Calculations on the (001) facet of Co4MgGe6 (I-42m) (4.3 Å film) with LDA yield a DOS within ~0.2 eV of EF of 0.931 states/eV per atom.
Calculations on Ni3RuTiSi3 (Amm2) with r2SCAN yield a DOS within ~0.2 eV of EF of 0.479 states/eV per atom.
With r2SCAN, we obtain for NiCoFe5Mn (Immm) (+1.5% biaxial strain in the (001) plane) a DOS within ~0.2 eV of EF of 0.575 states/eV per atom, a degree of spin polarisation around EF of -42.45 % and a maximum local spin moment of 2.810 Bohr magnetons.
With HSE06+D3(BJ), we obtain for Ta3TeSe5 (Cm) (remark: doubtful) a DOS within ~0.2 eV of EF of 0.331 states/eV per atom.
Calculations on CaSrF2 (R-3m) with r2SCAN yield a DOS within ~0.2 eV of EF of 0.422 states/eV per atom and an average electron speed at the Fermi level of 2.309 10⁵ m/s.
Calculations on Cu5Sn (F-43m) with HSE06 yield a DOS within ~0.2 eV of EF of 0.359 states/eV per atom.
Calculations on Ti4N3 (Cmmm) with HSEsol yield a DOS within ~0.2 eV of EF of 0.388 states/eV per atom.
Calculations on KRhF6 (R-3) with LDA yield a DOS within ~0.2 eV of EF of 0.794 states/eV per atom, a degree of spin polarisation around EF of -99.61 % and a maximum local spin moment of 0.909 Bohr magnetons.
With TPSS, we obtain for Mo2WTaP4 (Amm2) a DOS within ~0.2 eV of EF of 0.379 states/eV per atom.
Calculations on BiSnInAg3 (R3) with MS-PBEl yield a DOS within ~0.2 eV of EF of 0.353 states/eV per atom.
Calculations on In3HgBa (I-4m2) with HISS yield a DOS within ~0.2 eV of EF of 0.295 states/eV per atom, a GH of 17.35 GPa, a VRH Young's modulus of 45.50 GPa, an elastic stiffness c11 of 60.53 GPa, an elastic stiffness c12 of 18.93 GPa and an elastic stiffness c13 of 34.92 GPa.
Calculations on GaInNb4C2 (P-6m2) (-0.8% biaxial strain in the (0001) plane) with TM yield a DOS within ~0.2 eV of EF of 0.434 states/eV per atom.
With mBEEF, we obtain for hcp Co (P63/mmc) (+2% uniaxial strain along [1-100], other dimensions held) a DOS within ~0.2 eV of EF of 0.809 states/eV per atom, a degree of spin polarisation around EF of -69.02 %, a maximum local spin moment of 1.785 Bohr magnetons, a strain energy per atom of 3.271 meV per atom and a uniaxial stress σ (positive in tension) of 5.606 GPa. In experiments on unstrained Co (P63/mmc), the ordered moment is 1.72 μB (for Co, 0 K, neutron diffraction).
Calculations on RuY (Pm-3m) (-2.25% uniaxial strain along [111]) with PBEsol yield a DOS within ~0.2 eV of EF of 0.873 states/eV per atom, an average electron speed at the Fermi level of 5.436 10⁵ m/s, a strain energy per atom of 2.921 meV per atom and a uniaxial stress σ (positive in tension) of -2.417 GPa.
Calculations on In3MgBa (I-4m2) with r2SCAN yield a DOS within ~0.2 eV of EF of 0.309 states/eV per atom.
Calculations on Mo6CoNb2 (C2/m) with r2SCAN yield a DOS within ~0.2 eV of EF of 0.713 states/eV per atom, a degree of spin polarisation around EF of 17.33 % and a maximum local spin moment of 1.936 Bohr magnetons.
Calculations on TiHfSe2Te2 (Pm) (on the lattice of HfZrSe2Te2) with r2SCAN+D3(BJ) yield a DOS within ~0.2 eV of EF of 0.254 states/eV per atom.
Calculations on gray As (R-3m) with TM yield a DOS within ~0.2 eV of EF of 0.103 states/eV per atom.
Calculations on Cu2Pt3 (R-3m) with HSE06 (remark: doubtful: the average over energy may be far from the value at the Fermi level itself, and can even change the other way) yield a DOS within ~0.2 eV of EF of 0.468 states/eV per atom.
Calculations on the (100) facet of Ni2CeP2 (I4/mmm) (3.9 Å film) with PBEsol+SOC yield a DOS within ~0.2 eV of EF of 1.968 states/eV per atom, a maximum local spin moment of 0.838 Bohr magnetons and a maximum absolute site-resolved orbital moment m_orb of 0.626 Bohr magnetons.
With LDA, we obtain for HfPt6Ga (P4/mmm) a DOS within ~0.2 eV of EF of 0.539 states/eV per atom.
With rSCAN, we obtain for Mo3Nb (Immm) a DOS within ~0.2 eV of EF of 0.487 states/eV per atom and an average electron speed at the Fermi level of 7.806 10⁵ m/s.
With PBEsol, we obtain for the (10-10) facet of NiPtCo2Fe2 (P-3m1) (3.5 Å film) a DOS within ~0.2 eV of EF of 0.876 states/eV per atom, a degree of spin polarisation around EF of -55.96 % and a maximum local spin moment of 2.940 Bohr magnetons.
With r2SCAN, we obtain for PbNi2V (P21/m) (on the lattice of VNi2Ge) a DOS within ~0.2 eV of EF of 0.698 states/eV per atom.
With PBEsol, we obtain for In2NSb (R3m) (+3% shear strain between [0001] and [11-20]) a DOS within ~0.2 eV of EF of 0.381 states/eV per atom, an average electron speed at the Fermi level of 4.946 10⁵ m/s, a strain energy per atom of 0.484 meV per atom and a shearing stress of 0.220 GPa.
Calculations on AgAuTa (P4/nmm) with HSE12 yield a DOS within ~0.2 eV of EF of 0.285 states/eV per atom.
Calculations on TiHfSi (I4/mmm) with HSE06 yield a DOS within ~0.2 eV of EF of 0.682 states/eV per atom.
Calculations on Bi2Ca (Cmcm) with AM05 yield a DOS within ~0.2 eV of EF of 0.374 states/eV per atom.
With HSE06, we obtain for Ir2NbCd (P4/mmm) a DOS within ~0.2 eV of EF of 0.468 states/eV per atom, an average electron speed at the Fermi level of 7.196 10⁵ m/s, a GH of 71.65 GPa, a VRH Young's modulus of 190.1 GPa, an elastic stiffness c11 of 266.6 GPa and an elastic stiffness c12 of 110.0 GPa.
Calculations on Ga4Co3Ti (P4/mmm) (on the lattice of MnCo3Ga4) with r2SCAN (remark: doubtful: a control may not isolate what it is meant to, or may not be quite as described) yield a DOS within ~0.2 eV of EF of 0.569 states/eV per atom.
With r2SCAN, we obtain for MoSi2-type PdTi2 (I4/mmm) (-1.5% biaxial strain in the (110) plane) a DOS within ~0.2 eV of EF of 0.561 states/eV per atom, an average electron speed at the Fermi level of 4.590 10⁵ m/s, a strain energy per atom of 5.300 meV per atom and an average in-plane normal stress (+ tensile, − compressive) of -3.795 GPa.
Calculations on LiNiBa2 (R3m) with r2SCAN+rVV10 yield a DOS within ~0.2 eV of EF of 1.005 states/eV per atom and an average electron speed at the Fermi level of 2.598 10⁵ m/s.